DFT results

Be2(BO3)Br (P3) by r²SCAN+rVV10 => unit cell volume 96.95 Å³, number of atoms in the cell 7
BaSrZrTiO6 (Pmm2) by rigid-ion Morse (force field) (remark: doubtful) => conventional cell volume 271.6 Å³, number of formula units Z 2
CaCo2Si2 (I4/mmm) by PBEsol => unit cell volume 145.1 Å³, number of formula units Z 2
AuNiO2 (C2/c) by r²SCAN => unit cell volume 185.5 Å³, number of atoms in the cell 16, volume per atom 11.59 Å³